Computed values

formula, space group, functional, result
Sr2TiGeO6, P4/mmm, DFT (r2SCAN), unit cell volume 229.6 Å³; number of formula units Z 2
PbZrCO, P3m1, DFT (LDA), unit cell volume 73.47 Å³; number of formula units Z 1
La2Mn3Cu9P7, P-6, DFT (r2SCAN), unit cell volume (21 atoms) 310.6 Å³
LiK2BiF6, R-3, DFT (r2SCAN), unit cell volume (hexagonal axes) 463.5 Å³; number of formula units Z 3